Simulation summary

alpha-Ti3O5; r2SCAN+U with independent particles and r2SCAN+U's gap, at long wavelengths; long-wave birefringence by independent particles: 1.055; long-wave refractive index by independent particles: 2.97 [lab value: refractive index = 2.32 (anosovite, at 589 nm, greatest principal value)]
rhodochrosite (MnCO3) [R-3c]; r2SCAN with independent particles and HSE06's gap, at long wavelengths; long-wave birefringence by independent particles: 0.189; long-wave refractive index by independent particles: 1.74 [lab value: size of the birefringence = 0.218 (rhodochrosite, at 589 nm), refractive index = 1.738 (calcite type, geometric mean of ordinary (twice) and extraordinary indices)]